Computed values

Task: estimate the r²SCAN result for tetragonal CuAuRe₂O₈ (I4̄).
Answer: volume of the conventional unit cell 314.1 Å³ and number of atoms in the cell 24

Q: What does r2SCANh give for hexagonal ErInO₃?
A: The volume of the conventional unit cell (Z = 6) is 407.7 Å³ and the volume per atom is 13.59 Å³.

Task: estimate the PBE result for hexagonal zinc monoselenide.
Answer: volume of the conventional unit cell (4 atoms) 94.49 Å³

Task: estimate the r2SCAN+rVV10 result for trigonal Cr₃TeI₃Br₄ (P3m1).
Answer: volume of the conventional unit cell 318.1 Å³ and number of formula units Z 1

Q: What does r2SCAN+D3(BJ) give for LiVF6 (C2/m)?
A: The volume of the conventional unit cell is 196.4 Å³ and the number of formula units Z is 2.

Task: estimate the r²SCAN result for ZrTiNbN3 (I4mm).
Answer: volume of the conventional unit cell 130.8 Å³ and number of formula units Z 2

Task: estimate the HSE06 result for Hg2Mg5S4Se3 (R3m).
Answer: volume of the conventional unit cell (hexagonal axes) 1055 Å³ and number of atoms in the cell 42

Q: What does PBEsol give for tetragonal Ta₃In (P4/mmm)?
A: The volume of the conventional unit cell is 73.39 Å³ and the number of formula units Z is 1.

Q: What does PET-OMat-S (machine-learned potential) give for tetragonal niobium monoarsenide (I4₁md)?
A: The volume of the conventional unit cell is 142.9 Å³ and the number of atoms in the cell is 8.

Task: estimate the N12 result for hexagonal AlScGa (P6₃/mmc).
Answer: volume of the conventional unit cell (6 atoms) 106.1 Å³ and volume per atom 17.68 Å³

Task: estimate the HSE06 result for BiSbO4 (I41/a).
Answer: volume of the conventional unit cell (24 atoms) 325.9 Å³

Q: What does r²SCAN give for orthorhombic InAlBP₃ (Pmn2₁)?
A: The volume of the conventional unit cell (Z = 2) is 224.6 Å³.

Q: What does r2SCAN+D4 give for TlGaSSe (R3m)?
A: The volume of the conventional unit cell (hexagonal axes, 24 atoms) is 619.1 Å³.

Q: What does SevenNet-0 (machine-learned potential) give for tetragonal SrCaTiO₄ (I4mm)?
A: The volume of the conventional unit cell is 186.8 Å³ and the number of atoms in the cell is 14.

Task: estimate the r2SCAN+D3(BJ) result for monoclinic SnPt₂SSe₅ (Cm).
Answer: volume of the conventional unit cell (Z = 2) 408.2 Å³

Q: What does r2SCAN+rVV10 give for orthorhombic ScCo₂BSi (Fmm2)?
A: The volume of the conventional unit cell (20 atoms) is 230.5 Å³.

Q: What does r²SCAN give for LaRhSi2 (Cmcm)?
A: The volume of the conventional unit cell (16 atoms) is 309.3 Å³ and the volume per atom is 19.33 Å³.

Task: estimate the PBE result for cubic lutetium sesquioxide.
Answer: volume of the conventional unit cell (Z = 16) 1139 Å³ and volume per atom 14.24 Å³

Task: estimate the r²SCAN result for KSrBAs2O8 (Cc).
Answer: volume of the conventional unit cell (Z = 4) 778.4 Å³ and volume per atom 14.97 Å³

Q: What does vdW-DF3-opt1 give for cubic ZnCu₃S₄ (P4̄3m)?
A: The volume of the conventional unit cell (8 atoms) is 140.2 Å³ and the volume per atom is 17.53 Å³.

Task: estimate the HSE06 result for monoclinic ZnGaAlS₂O₂ (C2).
Answer: volume of the conventional unit cell (14 atoms) 232.5 Å³ and volume per atom 16.60 Å³

Q: What does r²SCAN give for monoclinic Mg₂Ni₂In (C2/c)?
A: The volume of the conventional unit cell (20 atoms) is 330.0 Å³ and the volume per atom is 16.50 Å³.

Q: What does PET-OMat-S (machine-learned potential) give for tetragonal Ga₃AlP₄ (I4̄2m)?
A: The volume of the conventional unit cell is 334.0 Å³ and the number of formula units Z is 2.

Q: What does SG4 give for tetragonal Zr₄AuGa (I422)?
A: The volume of the conventional unit cell is 242.2 Å³, the number of atoms in the cell is 12 and the volume per atom is 20.18 Å³.